- tetragonal Y2Ni4GeP3 (P-4m2, No. 115): DFT-r2SCAN interband ε2 at 3 eV 12, interband ε2 at 5 eV 10
- monoclinic Ca2PdGa3 (Cm, No. 8): DFT-r2SCAN interband ε2 at 3 eV 10, interband ε2 at 5 eV 5.4
- orthorhombic La5Ni6Al11 (Cmmm, No. 65): DFT-r2SCAN interband ε2 at 3 eV 15, interband ε2 at 5 eV 7.8
- orthorhombic Y3Ru2Rh (Cmmm, No. 65): DFT-r2SCAN interband ε2 at 0.5 eV 47, interband ε2 at 0.75 eV 24, interband ε2 at 1 eV 14, interband ε2 at 1.25 eV 12, interband ε2 at 1.5 eV 11, interband ε2 at 2 eV 11
- hexagonal Zr4Ti3 (P63/m, No. 176): DFT-r2SCAN interband ε2 at 0.5 eV 79, interband ε2 at 0.75 eV 69, interband ε2 at 1 eV 55, interband ε2 at 1.25 eV 45, interband ε2 at 1.5 eV 34, interband ε2 at 2 eV 28
- Li2Mg2PdCuSn2 (P-4m2): DFT-r2SCAN interband ε2 at 0.5 eV 62, interband ε2 at 0.75 eV 16, interband ε2 at 1 eV 5.3, interband ε2 at 1.25 eV 3.3, interband ε2 at 1.5 eV 3.2, interband ε2 at 2 eV 7.2
- orthorhombic EuAg2 (Imma, No. 74): DFT-r2SCAN interband ε2 at 0.5 eV 63, interband ε2 at 0.75 eV 44, interband ε2 at 1 eV 28, interband ε2 at 1.25 eV 24, interband ε2 at 1.5 eV 21, interband ε2 at 2 eV 14
- Sr4MgNb3O12 (Im-3m): DFT-r2SCAN interband ε2 at 3 eV 0.05, interband ε2 at 5 eV 4.0